{"compound": "Ir6Ge2Si", "space_group": "P-6", "method": "DFT (PBEsol)", "mass density [g cm⁻³]": 16.96, "average nearest-neighbor distance ⟨dNN⟩ [angstrom]": 2.424, "lattice parameter a [angstrom]": 6.308, "unit-cell parameter c [angstrom]": 3.768, "first-shell ⟨d⟩ at the Ir site [angstrom]": 2.684}
{"compound": "Ba3Ag8", "space_group": "P-6m2", "method": "r2SCAN+rVV10", "mass density [g cm⁻³]": 7.06, "energy above the lowest-energy combination of other phases [meV atom⁻¹]": 29, "cohesive energy per atom [eV atom⁻¹]": 3.09, "DOS at EF [per eV per atom]": 0.43}